Task: estimate the r2SCAN+rVV10 result for Cs4Rb3AgCl8 (C2/m).
Answer: silver electric field gradient (V_zz) 4.84 ×10²¹ V/m² and asymmetry parameter of the electric field gradient at Ag 0.11

Task: estimate the r2SCAN+rVV10 result for C8H8O6Zn (C2/c).
Answer: zinc electric field gradient (V_zz) 8.13 ×10²¹ V/m², asymmetry parameter of the electric field gradient at Zn 0.05, magnitude of C_Q(Zn) 24.0 MHz and highest zero-field quadrupole resonance frequency of the Zn nuclei 7.19 MHz

Task: estimate the DFT (r2SCAN) result for HfTi2Zn9 (R-3m).
Answer: hafnium electric field gradient (V_zz) 0.73 ×10²¹ V/m², asymmetry parameter of the electric field gradient at Hf 0.00, magnitude of C_Q(Hf) 59.8 MHz, highest zero-field quadrupole resonance frequency of the Hf nuclei 12.8 MHz, titanium electric field gradient (V_zz) 0.13 ×10²¹ V/m² and asymmetry parameter of the electric field gradient at Ti 0.00

Q: What does DFT (r2SCAN) give for PbZnBP2O9 (P-1)?
A: The lead electric field gradient (V_zz) is 9.20 ×10²¹ V/m², the asymmetry parameter of the electric field gradient at Pb is 0.57, the zinc electric field gradient (V_zz) is -3.01 ×10²¹ V/m², the asymmetry parameter of the electric field gradient at Zn is 0.94, the magnitude of C_Q(Zn) is 8.88 MHz and the highest zero-field quadrupole resonance frequency of the Zn nuclei is 2.37 MHz.

Task: estimate the r2SCAN+rVV10 result for Fr5CuPoO2 (P4/mmm).
Answer: copper electric field gradient (V_zz) -10.8 ×10²¹ V/m², asymmetry parameter of the electric field gradient at Cu 0.00, magnitude of C_Q(Cu) 57.4 MHz, highest zero-field quadrupole resonance frequency of the Cu nuclei 28.7 MHz, polonium electric field gradient (V_zz) 0.79 ×10²¹ V/m² and asymmetry parameter of the electric field gradient at Po 0.00

Q: What does DFT (r2SCAN) give for PaH2Te (Pmmn)?
A: The hydrogen electric field gradient (V_zz) is -0.49 ×10²¹ V/m², the asymmetry parameter of the electric field gradient at H is 0.19, the magnitude of C_Q(H) is 0.034 MHz, the highest zero-field quadrupole resonance frequency of the H nuclei is 0.027 MHz, the tellurium electric field gradient (V_zz) is 7.81 ×10²¹ V/m² and the asymmetry parameter of the electric field gradient at Te is 0.22.

Q: What does DFT (r2SCAN) give for Gd3Co2Ge4 (C2/m)?
A: The cobalt electric field gradient (V_zz) is 4.92 ×10²¹ V/m², the asymmetry parameter of the electric field gradient at Co is 0.99, the magnitude of C_Q(Co) is 50.0 MHz and the highest zero-field quadrupole resonance frequency of the Co nuclei is 9.59 MHz.

Task: estimate the DFT (r2SCAN) result for Zr3Pd2CuZn3 (P-62m).
Answer: zirconium electric field gradient (V_zz) 3.54 ×10²¹ V/m², asymmetry parameter of the electric field gradient at Zr 0.35, magnitude of C_Q(Zr) 15.1 MHz, highest zero-field quadrupole resonance frequency of the Zr nuclei 4.42 MHz, palladium electric field gradient (V_zz) 14.0 ×10²¹ V/m² and asymmetry parameter of the electric field gradient at Pd 0.00

Task: estimate the DFT (r2SCAN) result for V3B2 (P4/mbm).
Answer: boron electric field gradient (V_zz) 0.25 ×10²¹ V/m², asymmetry parameter of the electric field gradient at B 0.48, magnitude of C_Q(B) 0.242 MHz and highest zero-field quadrupole resonance frequency of the B nuclei 0.126 MHz

Task: estimate the DFT (r2SCAN) result for BaPd3Ag2 (P6/mmm).
Answer: barium electric field gradient (V_zz) 5.72 ×10²¹ V/m², asymmetry parameter of the electric field gradient at Ba 0.00, magnitude of C_Q(Ba) 32.6 MHz, highest zero-field quadrupole resonance frequency of the Ba nuclei 16.3 MHz, palladium electric field gradient (V_zz) -7.66 ×10²¹ V/m² and asymmetry parameter of the electric field gradient at Pd 0.52

Q: What does DFT (r2SCAN) give for Na2YMnSe4 (P2/m)?
A: The yttrium electric field gradient (V_zz) is -1.97 ×10²¹ V/m², the asymmetry parameter of the electric field gradient at Y is 0.32, the manganese electric field gradient (V_zz) is 0.70 ×10²¹ V/m², the asymmetry parameter of the electric field gradient at Mn is 0.93, the magnitude of C_Q(Mn) is 5.61 MHz and the highest zero-field quadrupole resonance frequency of the Mn nuclei is 1.50 MHz.

Task: estimate the r2SCAN+U+rVV10 result for (NH4)2MoCl6 (C2/m).
Answer: nitrogen electric field gradient (V_zz) -0.25 ×10²¹ V/m², asymmetry parameter of the electric field gradient at N 0.69, magnitude of C_Q(N) 0.124 MHz, highest zero-field quadrupole resonance frequency of the N nuclei 0.114 MHz, molybdenum electric field gradient (V_zz) -13.7 ×10²¹ V/m² and asymmetry parameter of the electric field gradient at Mo 0.01

Task: estimate the DFT (r2SCAN) result for ZnGa5Al2 (P-1).
Answer: zinc electric field gradient (V_zz) 0.93 ×10²¹ V/m², asymmetry parameter of the electric field gradient at Zn 0.38, magnitude of C_Q(Zn) 2.75 MHz and highest zero-field quadrupole resonance frequency of the Zn nuclei 0.804 MHz

Task: estimate the DFT (r2SCAN) result for Hf2Nb2Pd (I4/mmm).
Answer: hafnium electric field gradient (V_zz) 4.78 ×10²¹ V/m², asymmetry parameter of the electric field gradient at Hf 0.00, magnitude of C_Q(Hf) 389 MHz, highest zero-field quadrupole resonance frequency of the Hf nuclei 83.4 MHz, niobium electric field gradient (V_zz) 6.35 ×10²¹ V/m² and asymmetry parameter of the electric field gradient at Nb 0.00

Task: estimate the DFT (r2SCAN) result for Hf4C2TeSe (P-6m2).
Answer: carbon electric field gradient (V_zz) 0.15 ×10²¹ V/m², asymmetry parameter of the electric field gradient at C 0.00, tellurium electric field gradient (V_zz) 15.5 ×10²¹ V/m², asymmetry parameter of the electric field gradient at Te 0.00, selenium electric field gradient (V_zz) 7.80 ×10²¹ V/m² and asymmetry parameter of the electric field gradient at Se 0.00

Q: What does DFT (r2SCAN) give for Sc2NSe (R-3m)?
A: The scandium electric field gradient (V_zz) is 0.64 ×10²¹ V/m², the asymmetry parameter of the electric field gradient at Sc is 0.00, the magnitude of C_Q(Sc) is 3.39 MHz, the highest zero-field quadrupole resonance frequency of the Sc nuclei is 0.726 MHz, the nitrogen electric field gradient (V_zz) is -0.23 ×10²¹ V/m² and the asymmetry parameter of the electric field gradient at N is 0.00.

Task: estimate the r2SCAN+rVV10 result for KNd3Te8 (P2_1/c).
Answer: potassium electric field gradient (V_zz) 0.28 ×10²¹ V/m², asymmetry parameter of the electric field gradient at K 0.39, magnitude of C_Q(K) 0.409 MHz and highest zero-field quadrupole resonance frequency of the K nuclei 0.210 MHz

Task: estimate the DFT (r2SCAN) result for SrYZn4 (P6/mmm).
Answer: strontium electric field gradient (V_zz) -5.86 ×10²¹ V/m², asymmetry parameter of the electric field gradient at Sr 0.00, magnitude of C_Q(Sr) 43.2 MHz, highest zero-field quadrupole resonance frequency of the Sr nuclei 7.20 MHz, yttrium electric field gradient (V_zz) 2.38 ×10²¹ V/m² and asymmetry parameter of the electric field gradient at Y 0.00

Q: What does r2SCAN+rVV10 give for TlHg3Sb2Br3 (Pbcm)?
A: The thallium electric field gradient (V_zz) is -4.47 ×10²¹ V/m², the asymmetry parameter of the electric field gradient at Tl is 0.25, the antimony electric field gradient (V_zz) is 15.0 ×10²¹ V/m², the asymmetry parameter of the electric field gradient at Sb is 0.27, the magnitude of C_Q(Sb) is 197 MHz and the highest zero-field quadrupole resonance frequency of the Sb nuclei is 58.2 MHz.

Task: estimate the r2SCAN+rVV10 result for KAg2PSe3S (Cm).
Answer: potassium electric field gradient (V_zz) 0.45 ×10²¹ V/m², asymmetry parameter of the electric field gradient at K 0.40, magnitude of C_Q(K) 0.653 MHz, highest zero-field quadrupole resonance frequency of the K nuclei 0.335 MHz, silver electric field gradient (V_zz) 8.36 ×10²¹ V/m² and asymmetry parameter of the electric field gradient at Ag 0.03

Task: estimate the r2SCAN+U result for CsRbPuBr6 (Cc).
Answer: cesium electric field gradient (V_zz) -0.44 ×10²¹ V/m², asymmetry parameter of the electric field gradient at Cs 0.85, magnitude of C_Q(Cs) 0.036 MHz, highest zero-field quadrupole resonance frequency of the Cs nuclei 0.007 MHz, rubidium electric field gradient (V_zz) 0.46 ×10²¹ V/m² and asymmetry parameter of the electric field gradient at Rb 0.61

Task: estimate the DFT (r2SCAN) result for ordered Hf0.5Zr0.5Al (P4/mmm).
Answer: hafnium electric field gradient (V_zz) 10.7 ×10²¹ V/m², asymmetry parameter of the electric field gradient at Hf 0.00, magnitude of C_Q(Hf) 875 MHz, highest zero-field quadrupole resonance frequency of the Hf nuclei 187 MHz, zirconium electric field gradient (V_zz) 3.07 ×10²¹ V/m² and asymmetry parameter of the electric field gradient at Zr 0.00

Q: What does DFT (r2SCAN) give for K2Ga2As2O (C2/m)?
A: The oxygen electric field gradient (V_zz) is 10.9 ×10²¹ V/m², the asymmetry parameter of the electric field gradient at O is 0.10, the magnitude of C_Q(O) is 6.73 MHz and the highest zero-field quadrupole resonance frequency of the O nuclei is 2.02 MHz.

Task: estimate the DFT (r2SCAN) result for CsClF2 (Pnnm).
Answer: cesium electric field gradient (V_zz) 6.37 ×10²¹ V/m², asymmetry parameter of the electric field gradient at Cs 0.38, magnitude of C_Q(Cs) 0.528 MHz, highest zero-field quadrupole resonance frequency of the Cs nuclei 0.112 MHz, chlorine electric field gradient (V_zz) 70.9 ×10²¹ V/m² and asymmetry parameter of the electric field gradient at Cl 0.00